Pb5S2Se3 (space group C2/m) was studied in GGA-PBEsol, where its volume of the conventional unit cell equals 546.1 Å³, its number of atoms in the cell equals 20 and its volume per atom equals 27.31 Å³.
AuRbF₄ (space group P4/mbm) was studied in r²SCAN, where its volume of the conventional unit cell (12 atoms) equals 227.0 Å³ and its volume per atom equals 18.92 Å³.